* Lu2ZnNi2 (Immm), -4.5% uniaxial strain along [100]: HISS computed band gap 0.00 eV
* Ir2AuSi4 (R-3m, No. 166): r2SCAN (remark: elastically unstable) density 10.3 g/cm³
* MoO(PO4) (P4/n, No. 85): Boltzmann equation in r2SCAN+rVV10 (remark: without scattering by spins) ratio of the lattice thermal conductivity in r2SCAN with dispersion forces at 300 K in the best direction to that in the worst 2.32, lattice thermal conductivity in its worst direction at 300 K by the Boltzmann equation in r2SCAN 5.64 W/(m K), mean lattice thermal conductivity at 300 K by the Boltzmann equation in r2SCAN 10.59 W/(m K)
* TiN(001) on LiTaO3(10−10) (lithium niobate structure): r2SCAN+rVV10 with HSE06 band edges electron barrier 0.706 eV
* Rb2SnO2 (P212121, No. 19): r2SCAN energy above hull 0.0 meV/atom, cohesive energy 3.60 eV/atom, density 4.37 g/cm³, formation energy with spin-orbit coupling -1.514 eV/atom
* PrRh2P2 (P4/nmm, No. 129): r2SCAN bulk modulus 167 GPa
* CuC4N2H4Cl2 (C2/m, No. 12), at 3 GPa: PBEsol+SOC largest spin moment on one atom 0.509 μB, largest orbital moment on one atom, in size 0.019 μB
* Sc5ZrN6 (C2/m, No. 12): r2SCAN absorption of a small sphere in water (400 to 700 nm) 3.7 μm²/μm³, absorption of a small sphere in water (700 to 1350 nm) 25 μm²/μm³
* SrMg2Ag3 (P6/mmm, No. 191): r2SCAN unscreened plasma energy of free electrons 6.35 eV, least unscreened plasma energy over polarisations 5.37 eV, lowest plasmon 8.60 eV, plasmonic quality −ε1/ε2 at 633 nm 3.5, sunlight absorbed by an opaque piece 17 %, daylight through a 10 nm film 55 %
* Ni2Sc2O7 (Fd-3m, No. 227), substitutional Mg on the Sc site, in equilibrium with the phases into which the crystal would decompose: r2SCAN with HSE06 band edges (remark: further charges may be stable) formation energy with Fermi level at valence band top (charge +3) 1.40 eV, formation energy with Fermi level at valence band top (charge +2) 1.62 eV, formation energy with Fermi level at valence band top (charge +1) 1.39 eV, formation energy with Fermi level at valence band top (charge 0) 1.30 eV, formation energy with Fermi level at valence band top (charge -1) 2.07 eV
* Y6MnGe2S14 (P3, No. 143): r2SCAN magnetic moment 0.00 μB per atom
* InAlO3 (R3c, No. 161): MACE-MPA-0+D3(BJ) (machine-learned potential) (remark: without LO-TO splitting) highest zone-center phonon 673 cm⁻¹